First-principles data

Task: estimate the r²SCAN result for TiNbMn (No. 74).
Answer: partial DOS of Ti 3d states at EF per eV and Ti atom 0.53, partial DOS of Nb 4d states at EF per eV and Nb atom 0.57 and partial DOS of Mn 3d states at EF per eV and Mn atom 0.49